Computed values

crystal; symmetry; functional; result
monoclinic ordered VI1.5Br0.5; C2/m; r2SCAN+U+rVV10; "intralayer electron effective mass 2.0 m0; electron density-of-states effective mass 5.4 m0; effective conduction band density of states (300 K) 3.2e+20 cm⁻³; ΔE to next CB (same spin) 0.00 eV; effective mass (holes) 9.6 m0; in-plane mh* 7.8 m0"
monoclinic C4H15NO12Si5; P2_1; r2SCAN+rVV10; "intralayer electron effective mass 0.56 m0; electron density-of-states effective mass 0.56 m0; effective conduction band density of states (300 K) 1.1e+19 cm⁻³; energy separation to the next conduction band 0.91 eV; effective mass (holes) 32 m0; in-plane mh* 34 m0"
monoclinic MnInCl6; C2; r2SCAN+U+rVV10; "intralayer electron effective mass 2.9 m0; electron density-of-states effective mass 2.3 m0; effective conduction band density of states (300 K) 8.6e+19 cm⁻³; ΔE to next CB (same spin) 3.17 eV; separation between the spin-up and spin-down conduction band minima 2.48 eV; effective mass (holes) 2.4 m0"
massicot (PbO); -; r2SCAN+rVV10; "intralayer electron effective mass 0.32 m0; electron density-of-states effective mass 0.91 m0; effective conduction band density of states (300 K) 2.2e+19 cm⁻³; energy separation to the next conduction band 0.00 eV; effective mass (holes) 3.9 m0; in-plane mh* 5.0 m0"
C16H16CoN2O4; P-1; r2SCAN+rVV10; "intralayer electron effective mass 1.7 m0; electron density-of-states effective mass 2.6 m0; effective conduction band density of states (300 K) 1e+20 cm⁻³; ΔE to next CB (same spin) 0.07 eV; hole density-of-states effective mass 19 m0; valence band effective density of states Nv at room temperature 2.1e+21 cm⁻³"
orthorhombic HfZrN2I2; Pmm2; r2SCAN+rVV10; "intralayer electron effective mass 0.31 m0; electron density-of-states effective mass 1.2 m0; effective conduction band density of states (300 K) 3.5e+19 cm⁻³; energy separation to the next conduction band 1.62 eV; effective mass (holes) 0.44 m0; in-plane mh* 0.33 m0"
monoclinic C3H5N2NaO4S; P2_1/c; r2SCAN+rVV10; "intralayer electron effective mass 7.0 m0; electron density-of-states effective mass 15 m0; effective conduction band density of states (300 K) 1.5e+21 cm⁻³; energy separation to the next conduction band 0.00 eV; effective mass (holes) 24 m0; in-plane mh* 20 m0"
triclinic GeAsP; P1; r2SCAN+rVV10; "intralayer electron effective mass 0.66 m0; electron density-of-states effective mass 1.1 m0; effective conduction band density of states (300 K) 2.8e+19 cm⁻³; energy separation to the next conduction band 0.52 eV; effective mass (holes) 0.43 m0; in-plane mh* 1.2 m0"